First-principles data

compound & space group & system & functional & result \\
\hline
TiWRu2 & P4/mmm & (110) surface, 8.4 Å film & GGA-PBE & specific surface energy 2.40 J/m² \\
tetragonal NbMo₅Pt₂ & P-4m2 & - & GGA-PBEsol & N(E) within ~0.2 eV of EF 1.081 states/eV per atom; GH 95.78 GPa; E_Hill 257.5 GPa; second-order elastic constant C11 511.6 GPa; second-order elastic constant C12 165.3 GPa; second-order elastic constant C13 160.4 GPa \\